Calculated properties

At the DFT-r2SCAN level, Na2O9V4 (P4/n, tetragonal) (bands: r2scan) shows a bandwidth W of the frontier d band of 1.14 eV, a magnitude of the largest tight-binding hopping matrix element of the frontier d bands of 0.209 eV, a dimension of the network formed by the dominant hoppings tij of 2 and a frontier d-level spread of 0.00 eV.